DFT results

formula & space group & case & theory & remark & result \\
\hline
Zn2EuGe2 & #129 & - & r2SCAN & - & number of electrons in occupied 5d states per Eu atom 1.9; occupied Eu 5d band center relative to the Fermi level -3.83 eV; number of electrons in occupied 4f states per Eu atom 6.9; occupied Eu 4f band center relative to the Fermi level -0.41 eV; number of electrons in occupied 3d states per Zn atom 9.9; occupied Zn 3d band center relative to the Fermi level -7.94 eV \\
AgGaS2 & Pna21 & Mg on Ga's site & HSE06 & further charges may be stable & transition level ε(+1/−1) measured from the VBM 0.16 eV; transition level ε(+1/−1) measured down from the CBM 2.22 eV \\
InAg3Ba & #107 & - & r2SCAN & - & density 7.30 g/cm^3 \\
BaYGa3O7 & Cmm2 & - & r2SCAN & - & calculated lowest direct bandgap 3.97 eV \\
CsCaCO3F & #189 & holes & r2SCAN + SOC & The holes are so heavy that they may hop rather than move in bands, which the calculation assumes & S at carrier concentration 1e+18 cm⁻³ and T = 900 K 738 uV/K; S at carrier concentration 1e+19 cm⁻³ and T = 900 K 539 uV/K; S at carrier concentration 1e+20 cm⁻³ and T = 900 K 340 uV/K; S at carrier concentration 1e+21 cm⁻³ and T = 900 K 129 uV/K \\
Al2Pd2Ce & #129 & - & r2SCAN & - & density of electronic states at ε_F 0.73 per eV per atom \\
GeTe2 & #43 & - & r2SCAN+rVV10 & - & elastic stiffness C44 6.4 GPa; elastic stiffness C55 12.8 GPa; elastic stiffness C66 8.2 GPa \\
SrCaCu4Ge2 & P-6m2 & - & r2SCAN & - & optical absorption per unit volume of a small spherical particle in water between 400 and 700 nm 24 μm²/μm³; optical absorption per unit volume of a small spherical particle in water between 700 and 1350 nm 5.5 μm²/μm³ \\